Computed values

crystal & symmetry & theory & Rh–Al nearest-neighbor distance [Å] & Rh–Zn nearest-neighbor distance [Å] & Rh–Sn nearest-neighbor distance [Å] \\
\hline
SnAlZn$_{2}$Rh$_{4}$ & No. 123 & DFT (r2SCAN) & 2.60 & 2.60 & 2.66 \\